At the r²SCAN+DMFT at 600 K with J = 1.1 eV and a fixed double counting level, Ga$_{2}$Mn$_{6}$Ba$_{3}$KAs$_{8}$ [P-3m1, trigonal] (j: 1.1, double counting: fixed, bands: r2scan, kelvin: 600) (remark: sensitive to the assumed scattering) shows a DMFT power factor in the paramagnetic state at 600 K of 0.2 μW/(cm K²).
According to DFT (r2SCAN), beta-silver metavanadate [Cm, monoclinic] has a high-frequency edge of the phonon DOS of 919 cm⁻¹, a maximum longitudinal phonon frequency at the Gamma point of 919 cm⁻¹, an arithmetic mean of the phonon frequencies of 341 cm⁻¹, a θ$_{D}$ (from mean phonon frequency) of 654 K, a largest frequency gap in the phonon band structure of 0 cm⁻¹ and a vibrational energy at 0 K of 63.4 meV atom⁻¹.
At the DFT (r2SCAN) level, inverse Heusler GaMnFe$_{2}$ shows an imaginary part of the interband dielectric function at 0.5 eV of 38, an imaginary part of the interband dielectric function at 0.75 eV of 31, an imaginary part of the interband dielectric function at 1 eV of 21, an imaginary part of the interband dielectric function at 1.25 eV of 17, an imaginary part of the interband dielectric function at 1.5 eV of 17 and an imaginary part of the interband dielectric function at 2 eV of 15.
At the DFT (r2SCAN) level, HgIrCl6 [C2] shows a spin-wave bandwidth of 151 meV.
According to DFT (r2SCAN), ZnRhNb$_{2}$ [Pmmm, orthorhombic] has a bulk modulus of 192 GPa.
At the DFT (r2SCAN) level, Ag$_{4}$Au$_{3}$Mg$_{2}$ [C2/m, monoclinic] shows an a-axis lattice constant of 9.399 Å, a cell length b of 4.093 Å, a c lattice constant of 8.667 Å, a mass density of 11.39 g/cc, an average nearest-neighbor distance of 2.843 Å and a lattice parameter β (conventional cell) of 110.6 °.
At the PET-OMat-S (machine-learned potential) level, Pd$_{2}$Fe$_{3}$Mn$_{2}$ [I4mm, tetragonal] shows an average volume per atom of 12.8 A^3/atom.
At the DFT (r2SCAN) level, InNb$_{2}$Hf [Imm2, orthorhombic] shows a product of resistivity and electron mean free path along the least favourable axis of 17.6 ×10⁻¹⁶ Ω m².
According to r²SCAN+rVV10, URbS$_{4}$ [C2/c, monoclinic] has a formation energy relative to the convex hull of 101 meV atom⁻¹, a cohesive energy E$_{c}$ of 4.45 eV per atom, a mass density of 4.29 g/cc and an energy of formation including the spin-orbit interaction of -1.278 eV per atom.
According to DFT (r2SCAN), Al$_{3}$NiSc [Pnma, orthorhombic] has a product of resistivity and electron mean free path along the least favourable axis of 42.1 ×10⁻¹⁶ Ω m².
At the DFT (r2SCAN) level, Sr7SiN6 [Pbcn] shows a shortest Si–N distance of 1.79 Å and a shortest Sr–N distance of 2.51 Å.
According to r²SCAN+U, Na$_{3}$VCO$_{7}$P [P2$_{1}$/m, monoclinic] has a largest local spin moment inside an integration sphere of 2.26 μ_B.
At the r²SCAN+U level, BaNi3FeO8 [C2/m] (at 600 K) shows an upper cut-off frequency enclosing 50% of the integrated spectral thermal conductivity κ(ω) for 100 nm grains of 147 cm⁻¹ and an upper cut-off frequency enclosing 90% of the integrated spectral thermal conductivity κ(ω) for 100 nm grains of 288 cm⁻¹.
According to r²SCAN+rVV10, C$_{2}$H$_{8}$N$_{2}$S$_{2}$Zn$_{2}$ [Pbca, orthorhombic] has a formation energy relative to the convex hull of 50 meV atom⁻¹, a cohesive energy E$_{c}$ of 3.74 eV per atom and a mass density of 2.55 g/cc.
At the DFT (r2SCAN) level, BiSO$_{4}$F [C2/m, monoclinic] shows an oxygen 2p occupation number per atom of 4.9, an occupied O 2p band centre relative to the VBM of -2.88 eV, a fluorine 2p occupation number per atom of 5.6 and an occupied F 2p band centre relative to the VBM of -2.89 eV.
At the LAK level, Al$_{5}$GaAg [P4/mmm, tetragonal] (remark: doubtful) shows a DOS near E$_{F}$ (about ±0.2 eV) of 0.368 states/eV per atom.